DFT results

Q: What does r²SCAN give for high-temperature La₂WO₆?
A: The elastic constant C11 is 196 GPa, the elastic constant C12 is 97.6 GPa, the elastic constant C13 is 85.3 GPa, the elastic constant C22 is 204 GPa, the elastic constant C23 is 100 GPa and the elastic constant C33 is 199 GPa.

Q: What does r²SCAN give for ε-NbN?
A: The D(EF) is 0.65 per eV per atom.

Q: What does HSE06 give for natrochalcite-type RbCu₂H₃Se₂O₁₀?
A: The calculated band-gap energy is 4.14 eV.

Q: What does LDA (VWN) give for CoAu₄Mg₃ (space group No. 139)?
A: The total magnetic moment per atom is 0.20 μB/atom.

Task: estimate the r²SCAN result for Y4ZrSi (space group Cm).
Answer: total magnetic moment per atom 0.07 μB/atom

Q: What does r2SCAN+rVV10 give for R-3m Ba3Nb2O8(0001) on Fm-3m SnF3(111)?
A: The separation work is 1.23 J/m2, the shortest interfacial contact distance is 2.11 Å and the dipole-induced potential shift at the interface is -2.61 eV.

Task: estimate the r²SCAN result for V₄CP₃ (space group No. 164).
Answer: B0 170 GPa

Task: estimate the r2SCAN+D3(BJ) result for Bi4Se4I3Br (space group Cm).
Answer: crystal density 6.347 g/cc, average distance from each atom to its closest neighbor 2.934 Å, lattice constant a 13.43 Å, cell length b 8.402 Å, c lattice constant 9.887 Å and β angle of the conventional unit cell 130.9 degrees

Q: What does PBEsol give for V₂WSi₆ (space group No. 21)?
A: The lowest optical-branch frequency at the BZ center (negative for an imaginary mode) is 157.0 cm-1.

Q: What does r2SCAN+rVV10 give for RbAgNpS₃ (space group No. 63)?
A: The cell volume per atom is 25.5 Å³ per atom.

Q: What does r2SCAN+rVV10 give for Ag substituting for Sr (8-fold site) in Sr3Sn2O7 (space group Cmcm) (1 in 6)?
A: The total magnetization of the cell is 1 μ_B and the largest on-site spin moment is 0.319 μ_B.

Task: estimate the r2SCAN+rVV10 with HSE06 band edges result for the CaZnF₄(001)/InF₃(101̄4) heterointerface.
Answer: hole barrier from the film into the substrate -0.24 eV and electron barrier from the substrate into the film 1.15 eV

Q: What does r²SCAN give for D03 TbMg₃?
A: The interband imaginary permittivity ε″ at 0.5 eV is 4.9, the interband imaginary permittivity ε″ at 0.75 eV is 14, the interband imaginary permittivity ε″ at 1 eV is 38, the interband imaginary permittivity ε″ at 1.25 eV is 42, the interband imaginary permittivity ε″ at 1.5 eV is 24 and the interband imaginary permittivity ε″ at 2 eV is 19.

Task: estimate the OFR2 result for a neutral Na-on-Ru antisite in NaSr2RuO6 (space group P21/c) (40-atom cell, from the pure elements) (remark: doubtful: it includes the strain energy of another functional's geometry).
Answer: energy of formation 8.10 eV

Q: What does r²SCAN give for Sr2P7Br (space group P213)?
A: The crystal density is 3.24 g/cc.

Q: What does r2SCAN+U+rVV10 give for CsKCoI₄ (space group No. 11)?
A: The shortest Co–I distance is 2.60 Å, the shortest K–I distance is 3.50 Å and the shortest Cs–I distance is 3.76 Å.